Computed values

Within SevenNet-0 (machine-learned potential), GaIn7N8 (Pmm2, No. 25) is found to have a volume of the conventional unit cell of 249.7 Å³ and a number of formula units Z of 1.
Ca2BN2H (R-3m) was studied in r2SCAN, where its volume of the conventional unit cell (hexagonal axes, Z = 3) equals 281.7 Å³ and its volume per atom equals 15.65 Å³.
Ti2Pt2In (P4/mbm, No. 127) was studied in OFR2, where its volume of the conventional unit cell equals 168.3 Å³, its number of atoms in the cell equals 10 and its volume per atom equals 16.83 Å³.
Within LDA, Sn3PO4F3 (R3) is found to have a volume of the conventional unit cell (hexagonal axes) of 489.5 Å³, a number of formula units Z of 3 and a volume per atom of 14.83 Å³.
Within rigid-ion Morse (force field), Zn4GeSiO8 (P3m1, No. 156) is found to have a volume of the conventional unit cell (14 atoms) of 150.0 Å³.
AgSF6 (Fm-3m, No. 225) was studied in PET-MAD-S 1.6 (machine-learned potential), where its volume of the conventional unit cell (Z = 4) equals 540.5 Å³.
Within HSE06+D3, CsYHgSe3 (Cmcm) is found to have a volume of the conventional unit cell (24 atoms) of 709.2 Å³.
Within PET-MAD-S 1.6 (machine-learned potential), Sn4B2TeSe (P-6m2, No. 187) is found to have a volume of the conventional unit cell (8 atoms) of 166.2 Å³ and a volume per atom of 20.77 Å³.